First-principles data

r2SCAN meta-GGA gives In$_{2}$PSb (space group #160) a unit cell volume (hexagonal axes) of 363.9 Å³ and a number of formula units Z of 3.

r2SCAN+rVV10 predicts that LiTlHgTe$_{2}$ (space group #12) has a conventional cell volume of 593.8 Å³ and a number of formula units Z of 4.

r2SCAN+U predicts that NiNbO$_{4}$ (space group #12) has a volume of the conventional unit cell of 292.1 Å³, a number of formula units Z of 4 and a volume per atom of 12.17 Å³.

r2SCAN meta-GGA predicts that Pr$_{2}$Tb$_{3}$Si$_{4}$ (space group #14) has a unit cell volume (Z = 2) of 443.5 Å³.

DFT (PBEsol) predicts that Sn2Ge3S2Se3 (space group R3m) (remark: doubtful: it relaxed to a cell whose proportions differ from the given one's by over 8%) has a unit cell volume (hexagonal axes) of 675.1 Å³ and a number of formula units Z of 3.

r2SCAN meta-GGA gives Y$_{4}$RhAl (space group #216) a cell volume V of 2471 Å³ and a number of formula units Z of 16.

DFT (PBEsol) gives Cd4HgS3Se2 (space group Imm2) a volume of the unit cell of 522.8 Å³ and a number of formula units Z of 2.

HSE06+D3 predicts that NaAlSe$_{2}$ (space group #140) has a cell volume of 339.7 Å³ and a number of atoms in the cell of 16.

r2SCAN meta-GGA gives WO$_{3}$ (tungsten trioxide) (space group #14) a unit-cell volume (16 atoms) of 212.3 Å³ and a volume per atom of 13.27 Å³.

DFT (PBEsol) predicts that rock-salt germanium selenide has a conventional cell volume (8 atoms) of 172.2 Å³.

r2SCAN meta-GGA predicts that Cu$_{3}$Ag (space group #74) has a volume of the unit cell (16 atoms) of 207.0 Å³ and a volume per atom of 12.94 Å³.

LAK gives Hf$_{2}$SnSiO$_{8}$ (space group #119) a unit cell volume of 288.9 Å³ and a number of formula units Z of 2.

SevenNet-l3i5 (machine-learned potential) predicts that SrYAu2Zn2 (space group C2/m) has a cell volume V (Z = 2) of 282.1 Å³.

DFT (PBEsol) gives CdNi$_{2}$ (space group #62) a conventional cell volume of 156.2 Å³ and a number of atoms in the cell of 12.

r2SCANh gives KZnAs (space group #187) a conventional cell volume (Z = 1) of 79.08 Å³ and a volume per atom of 26.36 Å³.

r2SCAN+U+rVV10 gives Cs$_{4}$KCr$_{3}$Cl$_{12}$ (space group #139) a cell volume (Z = 2) of 1101 Å³ and a volume per atom of 27.53 Å³.

r2SCAN meta-GGA gives Fe5Ta3O15 (space group C2/c) a cell volume of 1126 Å³ and a number of atoms in the cell of 92.

r2SCAN+U gives NaBaFe4O8 (space group P-31m) a cell volume V of 194.3 Å³ and a number of atoms in the cell of 14.

r2SCAN meta-GGA predicts that Cs$_{2}$Pb$_{2}$Cl$_{5}$Br (space group #38) has a unit cell volume of 732.6 Å³, a number of atoms in the cell of 20 and a volume per atom of 36.63 Å³.

vdW-DF-cx predicts that tetrahedrite Cu$_{12}$Sb$_{4}$S$_{13}$ has a unit cell volume of 1071 Å³, a number of atoms in the cell of 58 and a volume per atom of 18.47 Å³.

r2SCAN meta-GGA gives LaInGa2O6 (space group C2/c) a unit cell volume (40 atoms) of 532.4 Å³.

r2SCAN meta-GGA predicts that LaPdGe$_{2}$Si (space group #107) has a conventional cell volume (Z = 2) of 195.7 Å³ and a volume per atom of 19.57 Å³.

vdW-DF2 predicts that AgH$_{4}$WNS$_{4}$ (space group #82) has a unit cell volume of 408.3 Å³ and a number of atoms in the cell of 22.

r2SCAN meta-GGA gives Ta$_{2}$ReB$_{2}$ (space group #127) a unit cell volume of 119.0 Å³ and a number of formula units Z of 2.

DFT (PBE) gives LiZn (space group #123) a unit-cell volume (2 atoms) of 29.60 Å³.

r2SCAN meta-GGA gives RbNa2AuO2 (space group Pnnm) a unit cell volume of 225.4 Å³ and a number of atoms in the cell of 12.

r2SCAN+rVV10 gives Cs$_{2}$PdCl$_{4}$ (cesium tetrachloropalladate(II)) (space group #123) a conventional cell volume (7 atoms) of 251.8 Å³.

r2SCAN meta-GGA predicts that Nd2GaAlO6 (space group P21/c) has a unit cell volume of 222.0 Å³ and a number of formula units Z of 2.

CHGNet 0.3.0 (machine-learned potential) gives Cu$_{5}$NiO$_{8}$ (space group #166) a unit cell volume (hexagonal axes, 42 atoms) of 429.5 Å³.

DFT (PBEsol) predicts that YbNiIn$_{2}$ (space group #63) has a conventional cell volume (16 atoms) of 322.8 Å³ and a volume per atom of 20.17 Å³.

DFT (PBEsol) predicts that PbSrZrSnO$_{6}$ (space group #123) has a unit cell volume of 276.7 Å³, a number of formula units Z of 2 and a volume per atom of 13.83 Å³.

r2SCAN meta-GGA gives FeCoPd$_{4}$ (space group #12) a volume of the conventional unit cell (12 atoms) of 167.9 Å³.